DFT results

According to PBEsol against the same mixture relaxed again, BiSeY$_{2}$ (P6$_{3}$/mmc, no. 194) (compare: mixture) has an energy in PBEsol above the mixture of its competing phases of 29 meV per atom.

At the PBEsol against the same mixture relaxed again level, Fe$_{2}$Ge$_{2}$La (I4/mmm, no. 139) (compare: mixture) shows an energy in PBEsol above the mixture of its competing phases of -38 meV per atom.